DFT results

Ta$_{2}$VMo$_{3}$ (R$\bar{3}$m) was studied in r2SCAN+SOC, where its volume of the conventional unit cell (hexagonal axes) equals 295.7 Å³ and its number of atoms in the cell equals 18.